Simulation summary

Ba2Pt5Si4 (space group C2/m) by r2SCAN meta-GGA → absorption of a small sphere in water (400 to 700 nm) 18 μm²/μm³, absorption of a small sphere in water (700 to 1350 nm) 8.0 μm²/μm³
ReB2-type ruthenium diboride (space group P6_3/mmc) by r2SCAN meta-GGA → states at the Fermi level 0.35 per eV per atom
K2Mn3I8 (space group C2/m) by r2SCAN+U+rVV10 → energy above hull 40 meV/atom, density 4.13 g/cm³, formation energy with spin-orbit coupling -1.052 eV/atom
CsRbPdF4 (space group Pmmm) by WC → volume 22 Å³/atom
Dy3CuGeS7 (space group P6_3), at T = 600 K by r2SCAN meta-GGA → lattice thermal conductivity 1.0 W/(m K), isotopically pure lattice thermal conductivity 1.1 W/(m K), lattice thermal conductivity in 100 nm grains 0.87 W/(m K), lattice thermal diffusivity 0.53 mm²/s, isochoric heat capacity 1.99 MJ/(m³ K), heat capacity weighted anharmonic linewidth percent of frequency 5.1
langasite-type STGS by r2SCAN meta-GGA → largest longitudinal e 0.39 C/m², largest longitudinal d 4.3 pC/N, largest shear d 8.7 pC/N, size of hydrostatic d 0.0 pC/N, largest longitudinal g 41.2 mV m/N, largest thickness coupling k2 1.0 %
KHgCdGaPo4 (space group I-4) by HSE06+D3 → calculated band gap 0.0 eV
Y4Pt3Ag (space group Pm) by r2SCAN meta-GGA → mean Bader basin volume (Y) 15.7 Å³, mean Bader basin volume (Pt) 30.4 Å³, mean Bader basin volume (Ag) 26.7 Å³